Calculated properties

Crystal  Space group  System  Theory  Surface electron affinity [eV]
triclinic Cu2ZnSnSeS3  P1, #1  (11-1) facet, Cu-terminated, with SnS2 beneath, from the bulk band edges  hybrid DFT (HSE06)  4.5